{"formula": "β-Ag2MoO4", "xc": "r2SCAN+rVV10", "remark": "the highest polar mode's", "TO phonon frequency at Γ [cm⁻¹]": 788}